Computed values

r2SCAN+rVV10 with HSE06 band edges gives an orthorhombic Sr₂PdO₃ (001)/tetragonal CdZnTe₂ (100) [zincblende (110)] junction an Ev(Sr₂PdO₃) - Ev(CdZnTe₂) of -0.567 eV and an Ec(Sr₂PdO₃) - Ec(CdZnTe₂) of -0.0668 eV.
r2SCAN+rVV10 with HSE06 band edges gives Pca21 HfO2(100) on R-3 NiTiO3(10-11) an Ev(HfO₂) - Ev(NiTiO₃) of -0.48 eV and an Ec(HfO₂) - Ec(NiTiO₃) of 1.40 eV.